DFT results

Within r²SCAN+rVV10, BaAgAuSnSe4 [C2] is found to have a phonon contribution to the entropy (T = 50 K) of 81.6 J/(mol K), a phonon contribution to the entropy (T = 100 K) of 171.2 J/(mol K), a phonon contribution to the entropy (T = 200 K) of 291.2 J/(mol K), a phonon contribution to the entropy (T = 298 K) of 367.2 J/(mol K), a phonon contribution to the entropy (T = 600 K) of 504.0 J/(mol K) and a phonon contribution to the entropy (T = 1000 K) of 605.6 J/(mol K).